Simulation summary

According to r2SCAN, PtZn2Al [P63/mmc] has a volume of 15 Å3/atom.